DFT results

r²SCAN+rVV10 run on Pr₃TiSb₅ (P6₃/mcm, No. 193), (0001) slab, half a layer of TiSb₂ termination above Pr₃Sb₃ finished: vertical relaxation of surface titanium (negative towards the centre of the slab) = -0.45 angstrom, vertical relaxation of surface antimony (negative towards the centre of the slab) = -0.19 angstrom
DFT-r2SCAN run on MnCoP (Pnma, No. 62), (1 0 0) slab, Mn termination above Co finished: vertical relaxation of surface manganese (negative towards the centre of the slab) = -0.18 angstrom
r²SCAN+U run on NiAu2F8 (P21/c), (010) surface, ending in F over AuF2 (out of AuF3), F (out of AuF3) and Ni finished: vertical relaxation of surface fluorine (negative towards the centre of the slab) = -0.04 angstrom
DFT-r2SCAN run on EuCo2Al9 (P6/mmm), (11-20) surface, ending in half a plane of Al over 2 Al and EuCo2Al3 finished: vertical relaxation of surface aluminum (negative towards the centre of the slab) = -0.20 angstrom
DFT-r2SCAN run on Ni₃Pd₂ (R3̄m, No. 166), (0001) slab, Pd termination above Ni finished: vertical relaxation of surface palladium (negative towards the centre of the slab) = -0.02 angstrom
DFT-r2SCAN run on Y3Rh2Si3 (Cmcm), (100) surface, ending in Y3Rh2Si3 over Y3Rh2Si3 finished: vertical relaxation of surface yttrium (negative towards the centre of the slab) = -0.06 angstrom, vertical relaxation of surface rhodium (negative towards the centre of the slab) = -0.17 angstrom
DFT-r2SCAN run on pseudo-scheelite CsReO₄, (0 1 1) slab, Cs termination above O finished: vertical relaxation of surface cesium (negative towards the centre of the slab) = -0.26 angstrom
r²SCAN+U run on FeSnF₄ (P1̄, No. 2), (1 0 1) slab, half a layer of Fe termination above F finished: vertical relaxation of surface iron (negative towards the centre of the slab) = -1.05 angstrom